Calculations on Ca2ZnSnO5 (Cmc21) with DFT (r2SCAN) yield an electron effective mass along a of 0.30 m0, a m_e* along b of 0.35 m0 and an electron effective mass along c of 0.37 m0.

Calculations on CdZn3SeS3 (Amm2) with PET-MAD-S 1.6 (machine-learned potential) yield a bulk elastic modulus of 66 GPa.